{"compound": "LuCuAl", "space_group": "P-62m", "method": "r²SCAN", "energy width ΔE of the hyperbolic window [eV]": 0.00, "mean imaginary part of the interband dielectric function from 800 to 2500 nm": 32}
{"compound": "BaPdGa4", "space_group": "Pmma", "method": "r²SCAN", "energy width ΔE of the hyperbolic window [eV]": 0.00, "mean imaginary part of the interband dielectric function from 800 to 2500 nm": 32}
{"compound": "tetragonal NbOTiZr2", "space_group": "P4/mmm", "method": "r²SCAN", "energy width ΔE of the hyperbolic window [eV]": 0.00, "mean imaginary part of the interband dielectric function from 800 to 2500 nm": 41}
{"compound": "CaNi2Al10", "space_group": "Cmcm", "method": "r²SCAN", "energy width ΔE of the hyperbolic window [eV]": 0.00, "mean imaginary part of the interband dielectric function from 800 to 2500 nm": 71}
{"compound": "orthorhombic FeO4Pt", "space_group": "Cmmm", "method": "r2SCAN+U", "energy width ΔE of the hyperbolic window [eV]": 0.00, "mean imaginary part of the interband dielectric function from 800 to 2500 nm": 6.8}
{"compound": "orthorhombic Ga2SnSr", "space_group": "Pnma", "method": "r²SCAN", "energy width ΔE of the hyperbolic window [eV]": 0.05, "mean imaginary part of the interband dielectric function from 800 to 2500 nm": 35}
{"compound": "ScCu4ZnAl2", "space_group": "R-3m", "method": "r²SCAN", "energy width ΔE of the hyperbolic window [eV]": 0.00, "mean imaginary part of the interband dielectric function from 800 to 2500 nm": 30}
{"compound": "tetragonal Cu2MgSc3", "space_group": "P4/mmm", "method": "r²SCAN", "energy width ΔE of the hyperbolic window [eV]": 0.00, "mean imaginary part of the interband dielectric function from 800 to 2500 nm": 30}
{"compound": "orthorhombic Al6MgSc5", "space_group": "Immm", "method": "r²SCAN", "energy width ΔE of the hyperbolic window [eV]": 0.00, "mean imaginary part of the interband dielectric function from 800 to 2500 nm": 29}
{"compound": "tetragonal IrPd2Sc3", "space_group": "P4/mmm", "method": "r²SCAN", "energy width ΔE of the hyperbolic window [eV]": 0.00, "mean imaginary part of the interband dielectric function from 800 to 2500 nm": 25}
{"compound": "Mg9In2Bi", "space_group": "P4/mmm", "method": "r²SCAN", "energy width ΔE of the hyperbolic window [eV]": 0.00, "mean imaginary part of the interband dielectric function from 800 to 2500 nm": 39}
{"compound": "tetragonal Ga2InMg2", "space_group": "P4/mbm", "method": "r²SCAN", "energy width ΔE of the hyperbolic window [eV]": 0.00, "mean imaginary part of the interband dielectric function from 800 to 2500 nm": 71}